Simulation summary

Y3Pd2Ga4 [C2/m] was studied in r2SCAN, where its G-modulus equals 49.0 GPa, its elastic modulus (E) equals 125 GPa, its Poisson ratio (ν) equals 0.27, its ρ equals 6.98 g/cc, its bulk modulus equals 89.0 GPa and its universal anisotropy index (5G_V/G_R + K_V/K_R − 6) equals 0.17. Ca2NiTeO6 [P21/c] was studied in r2SCAN+U, where its G-modulus equals 74 GPa and its elastic modulus (E) equals 190 GPa. Within r2SCAN+rVV10, Ca2Bi10O17 [P1] is found to have a G-modulus of 14.6 GPa, an elastic modulus (E) of 39.1 GPa, a Poisson ratio (ν) of 0.34, a ρ of 8.38 g/cc, a bulk modulus of 37.6 GPa and a universal anisotropy index (5G_V/G_R + K_V/K_R − 6) of 9.2. Within r2SCAN, HfTi2Al2 [P4/mbm] is found to have a G-modulus of 85.1 GPa, an elastic modulus (E) of 204 GPa, a Poisson ratio (ν) of 0.20, a ρ of 6.14 g/cc, a bulk modulus of 113 GPa and a universal anisotropy index (5G_V/G_R + K_V/K_R − 6) of 0.19.